DFT results

* Ti2VC3 [Immm]: r²SCAN density 5.22 g/cm³, energy above competing phases 22 meV/atom, cohesive energy 6.97 eV/atom, states at Fermi level 0.34 per eV per atom
* Ba2LaRuO6 [R-3], (0001)-plane biaxial strain: +0.75%: HSE (remark: not the ground state) computed band gap 2.24 eV
* Mn2PdAu9 [P4/mmm]: r²SCAN nearest neighbours (Mn–Au) 2.84 Å, nearest neighbours (Au–Au) 2.87 Å, nearest neighbours (Pd–Au) 2.88 Å
* SrCoSn2 [Cmcm]: r²SCAN log moment slope with log volume 2.66, hydrostatic bulk modulus 49.7 GPa
* NaSr2Ni2O6 [C2/c]: r2SCAN+U largest atomic moment 1.95 μB, magnetisation 0.00 T, lead of parallel spins over the best other order -6 meV per magnetic atom
* 3R-tantalum carbosulfide: r2SCAN+rVV10 resistivity times mean free path along worst axis 127 ×10⁻¹⁶ Ω m²
* In (001) (I4/mmm) on top of Bi4Ge3O12 (100) (I-43d): r2SCAN+rVV10 shortest distance across 2.15 Å, interface dipole -1.09 eV
* Ta3Ni20B6 [Fm-3m]: r²SCAN permittivity at 633 nm (ε1) 0.71, permittivity at 633 nm (ε2) 31
* BaAg2GaSe4 [I-42m]: MS0 density of states within about 0.2 eV of the Fermi level 0.361 states/eV per atom
* thulium hafnate [Ama2]: HSE formation energy -3.69 eV/atom
* Sc5Ru [C2/m], (101) surface: r2SCAN+rVV10 (remark: perhaps lowered by a distortion) surface energy 1.36 J/m2
* P63/mmc Hf3Al3C5(0001) on Im-3m W(111): r2SCAN+rVV10 work of separation 3.51 J/m², shortest distance across 2.20 Å, contact potential -1.40 eV
* RbAcCoO4 [P2_1/m]: r2SCAN+U energy above hull 91 meV/atom, density 5.41 g/cm³, formation energy with spin-orbit coupling -2.100 eV/atom
* Ca2NiIr3Sn4 [P-4m2]: r²SCAN states at the Fermi level per eV per atom of its element (Ca 3d) 0.40, states at the Fermi level per eV per atom of its element (Ni 3d) 0.58, states at the Fermi level per eV per atom of its element (Ir 5d) 0.62, states at the Fermi level per eV per atom of its element (Sn 5s) 0.050, states at the Fermi level per eV per atom of its element (Sn 5p) 0.45
* AgCd2GaSe2S2 [Cm]: r2SCAN+rVV10 and r2SCAN elastic constant (C44) 16.3 GPa, elastic constant (C55) 17.6 GPa, elastic constant (C66) 11.5 GPa, elastic constant (C15) 9.9 GPa, elastic constant (C25) -2.8 GPa, elastic constant (C35) -1.9 GPa
* Ag (001) deposited on diamond-structured C (111): r2SCAN+rVV10 (remark: this method failed its lab check) work of separation 0.89 J/m², work of adhesion (at most twice the metal's surface energy) 0.89 J/m², contact angle 108 degrees [lab value: Ag on C (diamond): work of adhesion = 0.45 J/m² (1273 K, liquid metal, wetting angle)]
* (1 1 2) MgB2C2 surface [Cmce], outermost layer half a plane of B4C2, subsurface C: r²SCAN surface energy 1.88 J/m2
* (10-11) Ta4GaC3 surface [P6_3/mmc], outermost layer Ta, subsurface C (out of TaC), Ga (out of TaGa), Ta (out of TaGa), Ta, Ta, C, C, TaC, TaGa, C, Ta (out of TaGa) and Ta: r²SCAN work function 3.70 eV
* Gd2Ir2Cu [Immm]: r²SCAN unscreened plasma energy of free electrons 3.92 eV, least unscreened plasma energy over polarisations 3.81 eV, lowest plasmon 13.05 eV, sunlight absorbed by an opaque piece 46 %, daylight through a 10 nm film 27 %, width of hyperbolic range 0.00 eV
* Hf2VC [P63/mmc]: r2SCAN+D3(BJ) volume 15.8 Å³/atom
* La5Ir2 [C2/c]: r²SCAN states at the Fermi level 1.02 per eV per atom
* Zn3GaAl4 [R-3m]: GGA-PBEsol bulk modulus 82 GPa
* La4PSe3 [I4/mmm]: r2SCAN+rVV10 shear modulus 41.0 GPa, Young's modulus 104 GPa, Poisson ratio 0.27, density 6.12 g/cm³, hydrostatic bulk modulus 76.8 GPa, universal anisotropy index 2.0
* LaCu2Ge2 [I4/mmm], neutral missing copper atom (V_Cu), copper-rich environment: r²SCAN unrelaxed formation energy 0.94 eV, change of net moment 0.0 μB